First-principles data

hexagonal LaPd3 in P63/mmc by MACE-MPA-0 (machine-learned potential) => volume of the conventional unit cell 307.3 Å³, number of atoms in the cell 16
YMn2PN in Cmcm by r2SCAN+rVV10 => cell volume V 265.6 Å³, number of atoms in the cell 20
trigonal Ti5HfCN5 in P3m1 by GGA-PBEsol => unit cell volume (Z = 1) 117.1 Å³
Sc3As2S in P-3m1 by LAK => unit-cell volume 121.5 Å³, number of atoms in the cell 6
triclinic Sr4ZrPb3O12 in P-1 by SevenNet-0 (machine-learned potential) => unit cell volume 301.8 Å³, number of atoms in the cell 20, volume per atom 15.09 Å³
monoclinic Ga4SnS7 in Pc by rev-vdW-DF2 => unit cell volume (Z = 2) 557.8 Å³
monoclinic Rb3K2TlI6 in C2/m by r2SCAN+rVV10 => unit cell volume (Z = 2) 1095 Å³, volume per atom 45.61 Å³
PdNiZn2 in Pmmm by GGA-PBE => unit-cell volume 53.13 Å³, number of atoms in the cell 4
tetragonal KScSn2O6 in P4/mmm by GGA-PBEsol => unit cell volume (Z = 1) 127.5 Å³
orthorhombic CoMn in Pnma by MACE-MPA-0 (machine-learned potential) => unit-cell volume 84.75 Å³, number of atoms in the cell 8
rhombohedral ZrMoMn2Ru4 in R-3m by GGA-PBEsol => volume of the unit cell (hexagonal axes, Z = 3) 346.3 Å³
BaMg2AgIn in I4mm by r²SCAN => unit cell volume 284.3 Å³, number of atoms in the cell 10
monoclinic Ni2CoTe3 in P21/m by r2SCAN+rVV10 => unit cell volume 249.5 Å³, number of formula units Z 2
tetragonal CaMg2Rh2 in P4/mbm by r²SCAN => unit cell volume (Z = 2) 176.8 Å³
monoclinic SiGe7 in Cm by GGA-PBE => unit cell volume 375.0 Å³, number of formula units Z 2, volume per atom 23.44 Å³
Nowotny–Juza LiMgAs by SevenNet-l3i5 (machine-learned potential) => volume of the conventional unit cell (12 atoms) 239.7 Å³
monoclinic SiTeI2 in C2/m by rev-vdW-DF2 (remark: doubtful) => volume of the conventional unit cell (16 atoms) 539.1 Å³, volume per atom 33.69 Å³
Zr2TiVC4 in Pmmm by GGA-PBE => conventional cell volume 91.43 Å³, number of atoms in the cell 8
hexagonal KBa2 in P63/mmc by r²SCAN => volume of the unit cell 907.1 Å³, number of formula units Z 4
monoclinic FePS3 in C2/m by rVV10 => cell volume (Z = 4) 392.7 Å³
monoclinic CaAsN in P21/m by GGA-PBEsol => unit cell volume (Z = 2) 107.8 Å³
Ca4ZrPd5 in P4/mmm by r²SCAN => cell volume 210.7 Å³, number of formula units Z 1
MgLa2SiSe6 in R-3 by r²SCAN => conventional cell volume (hexagonal axes) 733.9 Å³, number of formula units Z 3
tetragonal LiMnC in P4/nmm by GGA-PBEsol => volume of the conventional unit cell 60.66 Å³, number of formula units Z 2, volume per atom 10.11 Å³